{"formula": "molybdenum diarsenide", "sg": "C2/m", "xc": "GGA-PBEsol", "unit-cell volume (12 atoms) [Å³]": 198.7}
{"formula": "Cs3Au3SbAs", "sg": "R-3m", "xc": "r²SCAN+rVV10", "unit-cell volume (hexagonal axes, Z = 6) [Å³]": 1645}
{"formula": "Ba2HfTiO6", "sg": "P4mm", "xc": "r²SCAN", "cell volume [Å³]": 138.0, "number of atoms in the cell": 10}
{"formula": "Hg2Te2Se3S", "sg": "Cm", "xc": "PET-OMat-S+D3(BJ) (machine-learned potential)", "cell volume V [Å³]": 418.8, "number of formula units Z": 2, "volume per atom [Å³]": 26.18}
{"formula": "SrGaSnH", "sg": "P3m1", "xc": "GGA-PBE", "cell volume (Z = 1) [Å³]": 92.01}
{"formula": "mercury dibromide", "sg": "Cmc2_1", "xc": "DFT-LDA", "remark": "doubtful: it relaxed to a cell whose proportions differ from the given one's by over 8%", "unit cell volume (12 atoms) [Å³]": 331.8, "volume per atom [Å³]": 27.65}
{"formula": "Sr3LaTaAl3O12", "sg": "Amm2", "xc": "GGA-PBEsol", "unit cell volume (40 atoms) [Å³]": 456.6, "volume per atom [Å³]": 11.41}
{"formula": "MgCdZn2O4", "sg": "P-42m", "xc": "GGA-PBEsol", "unit cell volume [Å³]": 102.2, "number of atoms in the cell": 8}